Compound	Symmetry	Method	Stiffness coefficient c11 [GPa]	Stiffness coefficient c12 [GPa]	Stiffness coefficient c13 [GPa]	Stiffness coefficient c22 [GPa]	Stiffness coefficient c23 [GPa]	Stiffness coefficient c33 [GPa]
C₁₅H₁₃N₃O₂	P1̄	r2SCAN+rVV10	16.5	6.6	4.6	29.2	8.7	33.6